DFT results

formula & symmetry & functional & result \\
\hline
Ca2RuGa3 & R-3m & DFT-PBEsol & unit cell volume (hexagonal axes) 332.8 Å³; number of formula units Z 3 \\
GeO$_4$U & I4$_1$/a & r²SCAN+U & unit cell volume 293.8 Å³; number of formula units Z 4 \\
NdVO4 & I41/amd & revTPSS & unit cell volume (Z = 4) 350.6 Å³ \\
BeMgSe$_2$ & Pna2$_1$ & DFT (r2SCAN) & unit cell volume (16 atoms) 341.9 Å³ \\